tantalum digermanide (TaGe₂) (#180) was studied in rSCAN, where its unit cell volume equals 143.8 Å³ and its number of formula units Z equals 3.
Within PET-OMat-S (machine-learned potential), Ta₃NbPt₄Si₄ (#6) is found to have a unit cell volume of 183.9 Å³ and a number of atoms in the cell of 12.
Within PET-OMat-S (machine-learned potential), rock-salt strontium oxide (#225) is found to have a unit cell volume (8 atoms) of 140.9 Å³ and a volume per atom of 17.61 Å³.
H₂BOF₃ (#14) was studied in r2SCAN+rVV10, where its unit cell volume equals 258.2 Å³ and its number of formula units Z equals 4.
SrCa3Ge2O8 (Amm2) was studied in HSE06, where its unit cell volume equals 336.2 Å³ and its number of formula units Z equals 2.
Within LDA, SrAl2ZrO6 (I-42m) is found to have a unit cell volume of 195.8 Å³ and a number of formula units Z of 2.
V₃AlB₂ (#59) was studied in r²SCAN, where its unit cell volume equals 128.6 Å³ and its number of formula units Z equals 2.
Ca₃SnH (#221) was studied in r²SCAN, where its unit cell volume (5 atoms) equals 120.5 Å³.
CaCl2-type calcium bromide (#58) was studied in r2SCAN+rVV10, where its unit cell volume (Z = 2) equals 192.8 Å³.
Within r²SCAN, ZrNi₄Al₈ (#166) is found to have a unit cell volume (hexagonal axes, Z = 3) of 604.1 Å³ and a volume per atom of 15.49 Å³.
Within rev-vdW-DF2, HfZrTiSnS₈ (#10) is found to have a unit cell volume of 259.7 Å³ and a number of formula units Z of 1.
BaSrCa₂S₈ (#3) was studied in MACE-MPA-0 (machine-learned potential), where its unit cell volume (12 atoms) equals 311.9 Å³ and its volume per atom equals 25.99 Å³.
Y₂HfO₅ (#63) was studied in HSE06, where its unit cell volume (32 atoms) equals 494.1 Å³.
Ba₂SnPbO₆ (#123) was studied in MACE-MPA-0 (machine-learned potential), where its unit cell volume (10 atoms) equals 155.9 Å³.
BiCuNi2O6 (P1) was studied in r2SCAN+U+rVV10, where its unit cell volume (Z = 2) equals 209.4 Å³.
Sr₂FeRuO₆ (#12) was studied in r2SCAN+U, where its unit cell volume equals 241.6 Å³ and its number of formula units Z equals 2.
Ce2ZrO6 (Ccce) was studied in r²SCAN, where its unit cell volume equals 462.2 Å³, its number of formula units Z equals 4 and its volume per atom equals 12.84 Å³.
Cs₂CoSeSF (#156) was studied in HSE06, where its unit cell volume equals 139.6 Å³ and its number of atoms in the cell equals 6.
K₂TcN₃ (#63) was studied in r²SCAN, where its unit cell volume equals 480.5 Å³ and its number of atoms in the cell equals 24.
Fe2Rh5Si (Pbam) was studied in BEEF-vdW, where its unit cell volume equals 219.1 Å³ and its number of formula units Z equals 2.
InGa₂AlSb₄ (#160) was studied in SevenNet-0 (machine-learned potential), where its unit cell volume (hexagonal axes) equals 760.9 Å³, its number of formula units Z equals 3 and its volume per atom equals 31.71 Å³.
hcp lutetium was studied in r²SCAN, where its unit cell volume (2 atoms) equals 58.34 Å³.
Within r2SCAN+rVV10, YSeCl (Pmmn) is found to have a unit cell volume of 171.2 Å³ and a number of atoms in the cell of 6.
Within PBEsol, IrRhAl₂ (#123) is found to have a unit cell volume (4 atoms) of 52.99 Å³.
Within MACE-MPA-0+D3(BJ) (machine-learned potential), tetragonal strontium titanate is found to have a unit cell volume (20 atoms) of 240.1 Å³ and a volume per atom of 12.00 Å³.
Within r²SCAN, ZrHfTiGeO₈ (#6) is found to have a unit cell volume of 220.0 Å³ and a number of atoms in the cell of 12.
CaTiNbIr₂ (#119) was studied in r²SCAN, where its unit cell volume equals 200.2 Å³ and its number of atoms in the cell equals 10.
Within r²SCAN, CaMgHg₂Al₂ (#12) is found to have a unit cell volume (Z = 2) of 261.7 Å³.
LiAlTe2 (P21/c) was studied in r2SCAN+rVV10, where its unit cell volume equals 451.8 Å³ and its number of formula units Z equals 4.
Within PET-MAD-S 1.6 (machine-learned potential), AuTe₂I (#51) is found to have a unit cell volume (8 atoms) of 254.5 Å³.
Within r2SCAN+D3(BJ)-ATM+SOC, Li4AuI2Cl (P2/m) is found to have a unit cell volume (Z = 1) of 175.9 Å³.
MgCdRh₈Zn₄Si₂ (#139) was studied in PET-OMAD-S (machine-learned potential), where its unit cell volume equals 429.2 Å³ and its number of formula units Z equals 2.